DFT results

| Crystal | Space group | Functional | Result |
|---|---|---|---|
| Fe2OCl4 | P-1 | r²SCAN+U | net moment 0.00 μB/formula unit |
| PbHgPuBr6 | #149 | r²SCAN+rVV10 | magnetic moment per formula unit 0.00 μB |